| formula | space group | theory | result |
|---|---|---|---|
| brezinaite (Cr3S4) | C2/m | r²SCAN | total magnetic moment 0.00 μB per formula unit |
| hexagonal BaCu₄Si | P6̄m2 | r²SCAN | magnetic moment 0.00 μB per formula unit |